DFT results

r2SCAN gives CoNi3Si2 in Ibam a net magnetic moment of 0.00 μB/formula unit.

PBE gives V3CrTe6 in R-3 (remark: another spin order may be lower) a magnetic moment of 9.08 μB/formula unit.

r2SCAN+U+rVV10 predicts that Co2B6O9F3(NO3) in R-3 (remark: the magnetic order is undecided) has a total spin moment per formula unit of 6.0 μB.

rVV10 predicts that olivine lithium iron phosphate (remark: in its own antiferromagnetic order) has a magnetic moment of 0.00 μB/formula unit.